{"compound": "GdMoB4 (gadolinium molybdenum boride)", "space_group": "Pbam, No. 55", "method": "r2SCAN", "G [GPa]": 197, "modulus of elasticity in tension [GPa]": 454, "Poisson's coefficient ν": 0.15, "density ρ [g cm⁻³]": 7.65, "bulk modulus (K) [GPa]": 217, "AU": 0.06}
{"compound": "SrAg2Au", "space_group": "R3m", "method": "PBEsol", "frequency of the lowest Γ-point optical mode (negative values denote imaginary frequencies) [cm^-1]": 49.99, "basal-plane resistivity due to electron-phonon scattering at room temperature [micro-ohm cm]": 9.588, "ρc (phonon-limited, 300 K) [micro-ohm cm]": 30.14, "electron-phonon mass enhancement parameter λ": 0.307, "average distance an electron travels between collisions at room temperature [nm]": 13.23}
{"compound": "ZnMn2Te4", "space_group": "Fd-3m", "method": "r²SCAN+rVV10", "shortest Zn–Te distance [Å]": 2.62, "shortest Mn–Te distance [Å]": 2.79}
{"compound": "Cu3MnSe2S2", "space_group": "C2, No. 5", "system": "at 300 K", "method": "r2SCAN", "median mean free path of heat-carrying phonons [nm]": 55, "median group velocity of heat-carrying phonons [km s⁻¹]": 2.0, "median phonon lifetime (heat-carrying modes) [ps]": 25}
{"compound": "Y-Fe-Cd compound YFeCd5", "space_group": "P4/mmm, No. 123", "system": "+0.8% biaxial strain in the (110) plane", "method": "PBEsol", "remark": "not the ground state", "V/N [Å³ per atom]": 22}
{"compound": "AlNi2Cu5", "space_group": "C2/m", "system": "at 20 GPa", "method": "r2SCAN", "V/N [Å³ per atom]": 10}
{"compound": "C2/m As2Te3(001) on Fd-3m Si(100)", "method": "r²SCAN+rVV10 with HSE06 band edges", "valence band step from Si to As2Te3 [eV]": 0.484, "conduction band step from Si to As2Te3 [eV]": 0.0337}
{"compound": "FrGdSe4 (francium gadolinium selenide)", "space_group": "P4/nbm, No. 125", "method": "r²SCAN+rVV10", "Se-site Vzz [×10²¹ V/m²]": 54.7, "electric field gradient asymmetry η at the selenium nucleus": 0.09}
{"compound": "Mn-Co-Ga compound MnCoGa", "space_group": "I4mm, No. 107", "method": "r2SCAN", "density ρ [g cm⁻³]": 7.94, "energy relative to competing phases [meV per atom]": -6, "E_coh [eV atom⁻¹]": 3.85, "total density of states (TDOS) at EF [per eV per atom]": 0.17}
{"compound": "Ce-Ni compound CeNi", "space_group": "Cmcm, No. 63", "method": "r2SCAN", "reflectance at a wavelength of 450 nm [%]": 55, "reflectance at a wavelength of 550 nm [%]": 54, "reflectance at a wavelength of 633 nm [%]": 57, "reflectance at a wavelength of 650 nm [%]": 57}
{"compound": "Ca-La-Ir-Zn compound CaLaIrZn", "space_group": "Amm2, No. 38", "method": "PET-MAD-S 1.6 (machine-learned potential)", "frequency of the lowest Γ-point optical mode (negative values denote imaginary frequencies) [cm^-1]": 79.01}
{"compound": "PbPuO4", "space_group": "Pbcm", "method": "r²SCAN shifted to the HSE06 gap", "refractive index at 589 nm for light polarized along a": 2.67, "real part of the refractive index for E ∥ b at 589 nm": 2.97, "refractive index nc at 589 nm": 3.37}
{"compound": "Sr2LaTa3O11 (strontium lanthanum tantalum oxide)", "space_group": "Immm, No. 71", "method": "r2SCAN", "energy above the convex hull [meV per atom]": 24, "E_coh [eV atom⁻¹]": 7.06, "density ρ [g cm⁻³]": 7.04, "DFT+SOC formation energy [eV atom⁻¹]": -3.372}
{"compound": "LuAlTa2O8 (lutetium aluminum tantalum oxide)", "space_group": "Imm2, No. 44", "system": "on the lattice of ScAlTa2O8", "method": "HSE12", "computed minimum vertical band gap [eV]": 4.959}
{"compound": "Ni-Al compound Ni5Al3", "space_group": "Cmmm, No. 65", "system": "(001)-oriented surface, Ni2Al2-terminated, with Ni3Al beneath and, on the other side, Ni3Al-terminated, with Ni2Al2 beneath", "method": "r2SCAN", "average surface energy [J/m²]": 2.32, "half the trace of the mean surface stress tensor (tensile positive) [N/m]": 2.9}
{"compound": "CdMgS2 (cadmium magnesium sulfide)", "space_group": "P4/mmm, No. 123", "method": "r²SCAN+D4", "heat of formation [eV atom⁻¹]": -1.2}